DFT results

Boltzmann equation in r2SCAN+U predicts that La3Mo2O10 in P1 (remark: without scattering by spins) has a lattice thermal conductivity anisotropy κ_max/κ_min at 300 K (r2SCAN+U, BTE) of 1.30, a smallest principal value of the lattice thermal conductivity tensor at 300 K from the Boltzmann transport equation with r²SCAN+U of 2.04 W/m·K and an average lattice thermal conductivity at 300 K (r2SCAN+U) of 2.28 W/m·K.